| crystal | space group | system | functional | result |
|---|---|---|---|---|
| Ca2AlTaO6 | P21/c | (010) surface, 5.4 Å film | mTASK | surface ionization energy 4.76 eV |
| ordered HgSe0.5Te0.5 (110) | I-42d, #122 | t_film = 9.0 Å | r2SCAN | surface ionization energy 5.33 eV |
| MgSnAsP (001) | Cc, #9 | a half-occupied layer of AsP termination above MgSn, from the bulk band edges | HSE06 | surface ionization energy 5.69 eV |
| cadmium iodide | - | neutral Cd-site vacancy in a sheet, simulation box of 36 atoms | r²SCAN+D4 | ionization energy 6.71 eV |
| YAuS2 (10-10) | P63/mmc, #194 | - | r2SCAN | surface ionization energy 5.97 eV |
| PbPtSnO6 (110) | P42nm, #102 | - | r²SCAN+rVV10 | surface ionization energy 6.84 eV |
| SnTeS4 | - | atomically thin sheet | r2SCAN | ionization energy 6.15 eV |
| Ni2Sc2O7 (100) | Fd-3m, #227 | a half-occupied layer of Ni2Sc2 termination above O, from the bulk band edges | r²SCAN+U | surface ionization energy 7.23 eV |
| Ba3Ti3O6(BO3)2 | P-62m | (0001) surface | r2SCAN | surface ionization energy 4.66 eV |
| CsCdInS3 (001) | C2/c, #15 | - | r²SCAN+rVV10 | surface ionization energy 5.24 eV |
| chromium metaphosphate (001) | P21/c, #14 | O (out of 3 O) termination above CrO (out of CrO3), O, O, P, P, a half-occupied layer of O, O, O (out of CrO2), 2 O (out of 3 O) and P, from the bulk band edges | HSE06 | surface ionization energy 8.27 eV |
| rock-salt SrSe | Fm-3m | (110) surface, ending in SrSe over SrSe, from the bulk band edges | HSE06 | surface ionization energy 5.10 eV |